First-principles data

r2SCAN+rVV10 predicts that K2AgSnBr6 (space group I4/m) has a volume of the conventional unit cell of 634.8 Å³, a number of atoms in the cell of 20 and a volume per atom of 31.74 Å³.